Computed values

Crystal & Space group & Functional & Result \\
\hline
Mn$_7$V$_6$ & R$\bar{3}$m, #166 & r²SCAN & volume 12.8 Å³/atom \\
AgKSe & P4/nmm, #129 & r2SCAN+rVV10 & gap slope with pressure 47.7 meV/GPa; calculated gap slope with log volume -1.62 eV; calculated least direct gap slope with log volume -1.62 eV; hydrostatic bulk modulus 34.0 GPa \\
Hf2NbGe & P4/mmm & r²SCAN & colour CIELAB (L*) 76; colour CIELAB (a*) 2; colour CIELAB (b*) -1; colour CIELAB (C*) 2 \\
cubic YSb (100)/fcc Cu (111) junction & - & r2SCAN+rVV10 & work of separation 1.88 J/m²; shortest distance across 2.61 Å; contact potential -0.850 eV \\